First-principles data

Compound & Space group & Functional & Remark & Result \\
\hline
Ti4GeN3 & P63/mmc & r2SCAN & - & mass density 5.73 g/cc; energy relative to competing phases 10 meV per atom; cohesive energy per atom 6.24 eV atom⁻¹; N(EF) 0.45 per eV per atom \\
hexagonal Mg3AsN & P6_3/mmc & r2SCAN & - & mass density 3.49 g/cc; energy relative to competing phases 96 meV per atom; cohesive energy per atom 3.36 eV atom⁻¹ \\
cubic MnIrZnGa & F-43m & r2SCAN & elastically unstable & mass density 11.5 g/cc \\
ScWMoB6 & P3m1 & r2SCAN & - & mass density 7.71 g/cc; energy relative to competing phases 45 meV per atom; cohesive energy per atom 6.68 eV atom⁻¹; N(EF) 0.23 per eV per atom \\